First-principles data

crystal  symmetry  method  calculated Eg^dir [eV]
C6CoCs2N6Na  Fm-3m  HSE06  6.96